First-principles data

## SnBr$_2$ (P6$_3$/m)
r2SCAN+rVV10 results
rigidity modulus: 10.1 GPa
elastic modulus: 24.8 GPa
ν: 0.23
calculated density: 4.85 g cm⁻³
K: 14.5 GPa
universal anisotropy: 0.76
observed: SnBr2 (Pnma): density = 4.923 g/cm³

## Sc$_4$PtGa$_3$ (Pmm2)
r2SCAN results
rigidity modulus: 48.2 GPa
elastic modulus: 123 GPa
ν: 0.28
calculated density: 6.28 g cm⁻³
K: 90.4 GPa
universal anisotropy: 1.6

## Pd$_6$AuSn (P4/mmm)
r2SCAN results
rigidity modulus: 40.6 GPa
elastic modulus: 113 GPa
ν: 0.39
calculated density: 12.6 g cm⁻³
K: 171 GPa
universal anisotropy: 1.8

## Y$_3$PdAl$_5$ (P$\bar{6}$2m)
r2SCAN results
rigidity modulus: 65.0 GPa
elastic modulus: 157 GPa
ν: 0.21
calculated density: 4.55 g cm⁻³
K: 88.8 GPa
universal anisotropy: 0.29

## Ba$_2$EuReO$_6$ (Fm$\bar{3}$m)
r2SCAN results
rigidity modulus: 57 GPa

## Pb$_2$HgF$_6$ (Immm)
r2SCAN results
rigidity modulus: 17.1 GPa
elastic modulus: 47.9 GPa
ν: 0.40
calculated density: 8.30 g cm⁻³
K: 77.3 GPa
universal anisotropy: 1.1

## Tb$_2$AuAl$_6$Si$_4$ (R$\bar{3}$m)
r2SCAN results
rigidity modulus: 52.2 GPa
elastic modulus: 131 GPa
ν: 0.26
calculated density: 5.13 g cm⁻³
K: 91.0 GPa
universal anisotropy: 0.30

## ScNiZn4 (Pmma)
r2SCAN results
rigidity modulus: 38.4 GPa
elastic modulus: 102 GPa
ν: 0.33
calculated density: 6.74 g cm⁻³
K: 101 GPa
universal anisotropy: 2.4

## Ca$_2$FePt$_3$Ge$_4$ (P$\bar{4}$m2)
r2SCAN results
rigidity modulus: 30.8 GPa
elastic modulus: 84.7 GPa
ν: 0.37
calculated density: 9.09 g cm⁻³
K: 110 GPa
universal anisotropy: 0.42

## Sr2Ag(PO4)2 (C2/m)
r2SCAN results
rigidity modulus: 25.3 GPa
elastic modulus: 67.6 GPa
ν: 0.34
calculated density: 4.07 g cm⁻³
K: 68.3 GPa
universal anisotropy: 3.0

## GdMg2Cu9 (P63/mmc)
r2SCAN results
rigidity modulus: 46.4 GPa
elastic modulus: 122 GPa
ν: 0.32
calculated density: 7.52 g cm⁻³
K: 112 GPa
universal anisotropy: 0.03

## K2HgGeSe4 (I-42m)
r2SCAN results
rigidity modulus: 12 GPa
elastic modulus: 32 GPa

## Ga$_2$Ge$_2$Se (I4$_1$/amd)
r2SCAN results
rigidity modulus: 38 GPa
elastic modulus: 94 GPa

## BaCu2 (P6/mmm)
r2SCAN results
rigidity modulus: 20.9 GPa
elastic modulus: 53.9 GPa
ν: 0.29
calculated density: 5.96 g cm⁻³
K: 42.8 GPa
universal anisotropy: 0.06

## Ba4IrO6(O2) (P3121)
r2SCAN results
rigidity modulus: 38 GPa
elastic modulus: 101 GPa

## AcNi$_2$ (P6/mmm)
r2SCAN results
rigidity modulus: 31 GPa
elastic modulus: 84 GPa

## TaWFeCoGeSi (Pmm2)
r2SCAN results
rigidity modulus: 124 GPa
elastic modulus: 314 GPa

## CaMn$_4$Al$_6$Si$_2$ (Immm)
r2SCAN results
rigidity modulus: 72 GPa
elastic modulus: 168 GPa

## Al2TeSe (P-6m2)
r2SCAN+rVV10 results
rigidity modulus: 17 GPa
elastic modulus: 43 GPa

## La$_3$Ga$_8$ (Immm)
r2SCAN results
rigidity modulus: 49.3 GPa
elastic modulus: 121 GPa
ν: 0.23
calculated density: 6.65 g cm⁻³
K: 72.2 GPa
universal anisotropy: 0.24

## gray As (R-3m)
r2SCAN+rVV10 results
rigidity modulus: 28 GPa
elastic modulus: 70 GPa
observed: Young's modulus = 39 GPa

## Rb$_3$Au$_3$Cl$_8$ (C2/c)
r2SCAN+rVV10 results
rigidity modulus: 6.7 GPa
elastic modulus: 18.1 GPa
ν: 0.35
calculated density: 4.88 g cm⁻³
K: 19.9 GPa
universal anisotropy: 1.3

## Mg$_2$Be$_8$Se$_7$S$_3$ (P$\bar{4}$m2)
r2SCAN+rVV10 results
rigidity modulus: 45 GPa
elastic modulus: 113 GPa

## Ti$_8$PdSn$_2$ (C2/m)
r2SCAN results
rigidity modulus: 46.1 GPa
elastic modulus: 122 GPa
ν: 0.32
calculated density: 6.21 g cm⁻³
K: 115 GPa
universal anisotropy: 1.5